tetragonal CoPt12Sn3 [P4/mmm] by DFT (r2SCAN) -> calculated band gap 0.00 eV